DFT results

r2SCAN gives Hf5N2 [C2/c] a v_F (rms) of 2.31 10⁵ m/s, a plasma frequency along the a axis of 2.33 eV, an ω_p,b of 2.12 eV and an intraband plasma frequency for c-axis polarisation of 2.19 eV.

r2SCAN predicts that Ta2Te3 [No. 12] has a v_F (rms) of 2.61 10⁵ m/s, a plasma frequency along the a axis of 1.63 eV, an ω_p,b of 2.06 eV, an intraband plasma frequency for c-axis polarisation of 1.68 eV and an ω_p,max/ω_p,mid (r2SCAN) of 1.2.

r2SCAN gives Fe4Co3Pt [R-3m] a v_F (rms) of 4.82 10⁵ m/s, a plasma frequency along the a axis of 6.36 eV, an ω_p,b of 6.36 eV and an intraband plasma frequency for c-axis polarisation of 6.40 eV.

r2SCAN predicts that Sc2InC MAX phase has a v_F (rms) of 6.59 10⁵ m/s, a plasma frequency along the a axis of 4.92 eV, an ω_p,b of 4.92 eV and an intraband plasma frequency for c-axis polarisation of 0.62 eV.